Computed values

r²SCAN gives SrCuScTe3 (Cmcm) (carriers: holes, per-atom: 0.1) a superconducting temperature with 0.1 holes per atom in r2SCAN of 0.0 K, a superconducting temperature by anisotropic theory with 0.1 holes per atom in r2SCAN of 0.0 K, an electron-phonon coupling λ with 0.1 holes per atom in r2SCAN of 0.23 and a logarithmic mean energy of the phonons that couple with 0.1 holes per atom in r2SCAN of 8.8 meV.